Computed values

Bi₁₄O₂₀(SeO₄) (P1, No. 1)
functional: r2SCAN
atomic volume: 17 A^3/atom

Tb₂FeC₄ (Ibam, No. 72)
functional: r2SCAN
C a-axis RMS displacement at 298 K: 0.069 Å
RMS atomic displacement (C, b axis, 298 K): 0.077 Å
root mean square atomic displacement (C, ∥ c, 298 K): 0.075 Å

R-3m Bi3Se4(0001) on Pnnm Pd2B(110)
functional: r²SCAN+rVV10
work of interfacial separation: 1.14 J/m²
smallest cross-interface atomic separation: 2.54 Å
junction contact potential: 0.26 eV

ThCr2Si2-type LaIr₂Si₂
functional: PBEsol
ρ_calc: 11.16 g/cc
density of states at the Fermi energy: 0.42 per eV per atom